First-principles data

Crystal; Space group; Method; Remark; Result
CrTa5; Cmmm; GGA-PBEsol; -; volume of the conventional unit cell (Z = 2) 199.4 Å³
Li2ZnSn; F-43m; HSE; -; "cell volume 271.0 Å³; number of formula units Z 4"
ZnFeBa2N; P4/mmm; r²SCAN; "not the ground state; doubtful"; cell volume V (5 atoms) 118.7 Å³
CdLaCsSe3; Cmcm; GGA-PBEsol; -; "cell volume V 790.7 Å³; number of formula units Z 4"
Na2La2AlNb2O10; I4/mmm; r²SCAN; -; "unit cell volume 430.8 Å³; number of formula units Z 2; volume per atom 12.67 Å³"
CoMnHf2; P4/mmm; r²SCAN; -; cell volume (Z = 1) 62.44 Å³
PtPdLa4Si6; C2; MACE-MPA-0 (machine-learned potential); -; "unit cell volume (24 atoms) 524.4 Å³; volume per atom 21.85 Å³"
ZrLaN2; P4/mmm; r²SCAN; -; "unit cell volume 60.81 Å³; number of atoms in the cell 4"